Simulation summary

Crystal, Symmetry, System, Functional, Remark, Result
NiTeSe, Pmn21, -, r2SCAN meta-GGA, -, plasma energy 0.48 eV; square root of the mean-square Fermi velocity 1.74 ×10⁵ m/s; ρ_0 × λ 397 ×10⁻¹⁶ Ω m²; smallest intraband plasma frequency 0.43 eV; largest principal plasma frequency 0.52 eV; product of resistivity and electron mean free path along the most favourable axis 358 ×10⁻¹⁶ Ω m²
Y2Pt4AgAl3, P-4m2, -, r2SCAN meta-GGA, -, G 32.4 GPa; Young's modulus E 90.1 GPa; Poisson's ratio ν 0.39; calculated density 10.3 g/cm3; bulk modulus (K) 135 GPa; universal anisotropy index A^U 1.3
RbIn5S8, C2/m, "S-site F, 4i, frac. coords. 0.33 0 0.02, growth conditions minimizing the defect's E_form", r2SCAN with HSE06 band edges, further charges may be stable, formation energy for E_F in the middle of the band gap -0.17 eV
Pa2O2Cl5, Cmmm, -, r2SCAN+rVV10, -, electron effective mass along b 8.2 mₑ; effective electron mass in the a direction 21 mₑ
Sc3InO, Imma, -, r2SCAN meta-GGA, -, bulk modulus B 97 GPa
Ac2GeMoO8, I-4, -, r2SCAN shifted to the HSE06 gap, -, n(0) 2.00; ε_∞ 4.01; RI at 589 nm 2.05; long-wavelength birefringence 0.050; 589 nm birefringence 0.058; Abbe's number 31
Sc2Zr3C4, C2/m, "(31-2)-oriented surface, outermost layer Sc, subsurface Zr3C4", r2SCAN meta-GGA, -, scalar surface stress ½ Tr f (positive if tensile) 1.9 N/m
ZrWC2, P3, "Hf substituting for Zr (6-fold site), 1 in 9", r2SCAN meta-GGA, -, lattice parameter along the a axis 5.378 Å; c-axis length 5.993 Å; average nearest-neighbor distance at the 6-coordinate dopant site 2.266 Å; relative change in volume per atom -0.280 %
ScCr2HfS6, R3, -, r2SCAN meta-GGA, -, DOS at the Fermi level 0.34 per eV per atom
Mg2Ta2O7, P-1, -, r2SCAN meta-GGA, -, ΔE_f -3.08 eV per atom
Na2PdH6, Fm-3m, uniaxial strain ε = +3% along [001], optB88-vdW, -, average volume per atom 10.9 Å3/atom
Ba5In5Si, P-6m2, -, r2SCAN meta-GGA, -, reflectivity at 450 nm 51 %; reflectivity at 550 nm 53 %; reflectivity at 633 nm 54 %; reflectivity at 650 nm 54 %
Cu4SiP8, I41/a, -, r2SCAN meta-GGA, -, average self-force constant of Cu 86 N/m; average self-force constant of Si 251 N/m; average self-force constant of P 215 N/m
F-43m ZnSe(110) on C2 BaTi2O5(10-1), -, -, r2SCAN+rVV10, -, W_sep 0.870 J m-2; shortest nearest-neighbor distance across the interface 1.98 Å; interface dipole 0.626 eV
Cr3FePd12, P4/mmm, -, r2SCAN meta-GGA, -, avg. Bader vol. (Cr) 10.7 Å³; avg. Bader vol. (Fe) 10.7 Å³; avg. Bader vol. (Pd) 16.0 Å³
BaHf(BO3)2, R-3c, -, r2SCAN meta-GGA, -, ∂P_a/∂T at constant strain at 300 K 1.8 MPa/K; thermal pressure slope ∂P_th/∂T along b at 300 K 1.8 MPa/K; c-axis thermal pressure coefficient at 300 K 1.1 MPa/K